Calculated properties

With PBEsol+DMFT at 600 K with a fixed double counting, we obtain for MnNi2 (space group I41/amd, #141) a magnetic ions' share of the states at the poorer edge of the gap by DMFT, taken as 0 if there is no gap or a wide band sets it of 0.00 %.

With PBEsol+DMFT at 600 K, we obtain for 6H-Ba3GdRu2O9 a magnetic ions' share of the states at the poorer edge of the gap by DMFT, taken as 0 if there is no gap or a wide band sets it of 0.00 %.

With r²SCAN+DMFT at 600 K with U = 5.6 eV and a fixed double counting, we obtain for HfZrTi2Mn8 (space group R3m, #160) (u: 5.6, double counting: fixed, bands: r2scan, kelvin: 600) a magnetic ions' share of the states at the poorer edge of the gap by DMFT, taken as 0 if there is no gap or a wide band sets it of 0.00 %.

With PBEsol+DMFT at 600 K with a fixed double counting, we obtain for V2Mn4Si5 (space group Ibam, #72) (double counting: fixed, kelvin: 600) a magnetic ions' share of the states at the poorer edge of the gap by DMFT, taken as 0 if there is no gap or a wide band sets it of 0.00 %.

Calculations on La2NiCu3 (space group Pmm2, #25) with r²SCAN+DMFT at 600 K with a fixed double counting yield a magnetic ions' share of the states at the poorer edge of the gap by DMFT, taken as 0 if there is no gap or a wide band sets it of 0.00 %.

Calculations on Ti2VRu6Ge3 (space group I4/mmm, #139) (double counting: fixed, bands: r2scan, kelvin: 600) with r²SCAN+DMFT at 600 K with a fixed double counting yield a magnetic ions' share of the states at the poorer edge of the gap by DMFT, taken as 0 if there is no gap or a wide band sets it of 0.00 %.

With r²SCAN+DMFT at 600 K with a fixed double counting, we obtain for AgNiO3 (space group Cmmm, #65) (double counting: fixed, bands: r2scan, kelvin: 600) a magnetic ions' share of the states at the poorer edge of the gap by DMFT, taken as 0 if there is no gap or a wide band sets it of 0.00 %.

With r²SCAN+DMFT at 600 K with a fixed double counting, we obtain for Cr23C6-type Fe23B6 (space group Fm-3m) a magnetic ions' share of the states at the poorer edge of the gap by DMFT, taken as 0 if there is no gap or a wide band sets it of 0.00 % and a mean lasting moment of the Fe atoms by DMFT of 1.05 μB.

Calculations on Fe3RuAl4 (space group I4/mmm) (double counting: fixed, bands: r2scan, kelvin: 300) with r²SCAN+DMFT at 300 K with a fixed double counting yield a magnetic ions' share of the states at the poorer edge of the gap by DMFT, taken as 0 if there is no gap or a wide band sets it of 0.00 %.